## La4SbTe3 [Cmmm]
r²SCAN+SOC results
electronic density of states near the Fermi level (within about 0.2 eV): 0.549 states/eV per atom

## LaTa2Ir2 [I4/mmm]
LDA results
electronic density of states near the Fermi level (within about 0.2 eV): 0.646 states/eV per atom

## RhPd [P3m1]
rev-vdW-DF2 results
electronic density of states near the Fermi level (within about 0.2 eV): 1.730 states/eV per atom
mean Fermi speed: 2.743 10⁵ m/s

## Pt3Ag2 [I4/mmm]
r2SCAN results
electronic density of states near the Fermi level (within about 0.2 eV): 1.052 states/eV per atom

## TaIr5 [Cmmm]
r²SCAN+rVV10+SOC results
electronic density of states near the Fermi level (within about 0.2 eV): 0.556 states/eV per atom

## LaZrAgN [Cmcm], +2% biaxial strain in (100), no Poisson relaxation
vdW-DF-C09 results
electronic density of states near the Fermi level (within about 0.2 eV): 0.649 states/eV per atom

## BeZnB [F-43m]
r2SCAN results
electronic density of states near the Fermi level (within about 0.2 eV): 0.256 states/eV per atom
mean Fermi speed: 10.40 10⁵ m/s
unscreened plasma energy averaged over polarisation directions: 8.740 eV
direction-averaged resistivity scaling figure of merit (ρ0λ): 6.977 10⁻¹⁶ Ω m²

## MnFe2Ni [I4/mmm], +2% biaxial strain in the (001) plane
r²SCAN-L results
electronic density of states near the Fermi level (within about 0.2 eV): 0.945 states/eV per atom
mean Fermi speed: 2.768 10⁵ m/s
spin polarization around the Fermi energy: -5.04 %
largest atomic spin magnetic moment: 2.150 μB

## Y2Cr2C3 [C2/m], (001) biaxial strain, ε = +1%
HSE06 results
electronic density of states near the Fermi level (within about 0.2 eV): 0.367 states/eV per atom
strain energy Es: 2.517 meV per atom
average in-plane stress (tensile positive): 3.067 GPa

## rock-salt HgS
r2SCAN results
electronic density of states near the Fermi level (within about 0.2 eV): 0.449 states/eV per atom
mean Fermi speed: 5.096 10⁵ m/s

## CoAu2Al2 [I4/mmm], in the CoCu2Al2 lattice
v2-sregTM results
electronic density of states near the Fermi level (within about 0.2 eV): 0.456 states/eV per atom
spin polarization around the Fermi energy: -25.17 %
largest atomic spin magnetic moment: 1.595 μB

## MnSe2 [P6_3/mmc]
r²SCAN+rVV10 results
remark: not the ground state; doubtful
electronic density of states near the Fermi level (within about 0.2 eV): 0.319 states/eV per atom

## TiIrCo4 [F-43m], uniaxially strained by -1.2% along [001]
r2SCAN results
remark: doubtful
electronic density of states near the Fermi level (within about 0.2 eV): 0.738 states/eV per atom
spin polarization around the Fermi energy: -29.88 %
largest atomic spin magnetic moment: 1.909 μB

## Hf3Mo2C2N3 [R3m], pressurized to 5 GPa
r²SCAN-L results
electronic density of states near the Fermi level (within about 0.2 eV): 0.366 states/eV per atom

## ordered Mg0.25Zn0.75Ni [P4/mmm]
r²SCAN+SOC results
electronic density of states near the Fermi level (within about 0.2 eV): 0.270 states/eV per atom

## V3Al [P6_3/mmc]
HSEsol results
electronic density of states near the Fermi level (within about 0.2 eV): 0.646 states/eV per atom

## W [Im-3m], uniaxially strained by +0.75% along [110]
HSE06 results
electronic density of states near the Fermi level (within about 0.2 eV): 0.300 states/eV per atom
mean Fermi speed: 9.923 10⁵ m/s

## PtZn2Sn [P6_3/mmc], in the PtZn2Ge lattice
mTASK results
remark: doubtful: the k-mesh, or the interpolation on it, may be too coarse
electronic density of states near the Fermi level (within about 0.2 eV): 0.171 states/eV per atom

## rutile VO2
PBEsol results
electronic density of states near the Fermi level (within about 0.2 eV): 0.503 states/eV per atom
spin polarization around the Fermi energy: 82.89 %
largest atomic spin magnetic moment: 1.015 μB

## UNi2In [Fm-3m], +3.6% biaxial strain in the (001) plane
HISS results
electronic density of states near the Fermi level (within about 0.2 eV): 0.697 states/eV per atom
mean Fermi speed: 3.611 10⁵ m/s
strain energy Es: 29.03 meV per atom
average in-plane stress (tensile positive): 7.331 GPa

## Sc2N [P63mc]
HSEsol results
electronic density of states near the Fermi level (within about 0.2 eV): 0.532 states/eV per atom

## LaPtSi3 [I4mm]
r²SCAN+SOC results
electronic density of states near the Fermi level (within about 0.2 eV): 0.266 states/eV per atom

## Sr2Cu2Al [R-3m], +1.2% biaxial strain in the (0001) plane
r2SCAN results
electronic density of states near the Fermi level (within about 0.2 eV): 0.649 states/eV per atom
strain energy Es: 3.010 meV per atom
average in-plane stress (tensile positive): 1.338 GPa

## LaPd2Au [R-3m]
PBEsol results
electronic density of states near the Fermi level (within about 0.2 eV): 0.411 states/eV per atom
mean Fermi speed: 6.355 10⁵ m/s
G_VRH: 25.00 GPa
VRH-averaged elastic modulus E: 68.26 GPa
elastic stiffness constant C11: 165.7 GPa
elastic stiffness constant C12: 82.66 GPa

## CoAu3Al6 [P3m1]
PBEsol results
electronic density of states near the Fermi level (within about 0.2 eV): 0.208 states/eV per atom
G_VRH: 55.16 GPa
VRH-averaged elastic modulus E: 144.7 GPa
elastic stiffness constant C11: 199.1 GPa
elastic stiffness constant C12: 106.4 GPa
elastic stiffness constant C13: 75.00 GPa

## W2IrPt [P4/mmm]
MS-B86bl results
electronic density of states near the Fermi level (within about 0.2 eV): 0.481 states/eV per atom
mean Fermi speed: 5.685 10⁵ m/s

## Ga4N2PAs [R3m], in the Al4N2PAs lattice
HSE06 results
electronic density of states near the Fermi level (within about 0.2 eV): 0.057 states/eV per atom

## Hf2CuH2 [I4/mmm], in the Hf2PdH2 lattice
PBEsol results
electronic density of states near the Fermi level (within about 0.2 eV): 0.591 states/eV per atom
unscreened plasma energy averaged over polarisation directions: 4.272 eV
basal-plane Drude plasma energy ħω_p: 4.373 eV
intraband plasma energy for polarisation parallel to the c axis: 4.063 eV
direction-averaged resistivity scaling figure of merit (ρ0λ): 10.79 10⁻¹⁶ Ω m²
in-plane ρλ product: 10.04 10⁻¹⁶ Ω m²

## ScRhAu2 [I4/mmm], (100) surface, 9.7 Å film
mTASK results
electronic density of states near the Fermi level (within about 0.2 eV): 0.460 states/eV per atom

## Ti3C2N [Immm], pressurized to 6 GPa
revTPSS results
electronic density of states near the Fermi level (within about 0.2 eV): 0.255 states/eV per atom

## Ta2Ni [I4/mmm]
r2SCAN results
electronic density of states near the Fermi level (within about 0.2 eV): 0.963 states/eV per atom
mean Fermi speed: 3.871 10⁵ m/s

## NbCo2Cu [Fm-3m]
mBEEF results
electronic density of states near the Fermi level (within about 0.2 eV): 0.331 states/eV per atom
mean Fermi speed: 3.189 10⁵ m/s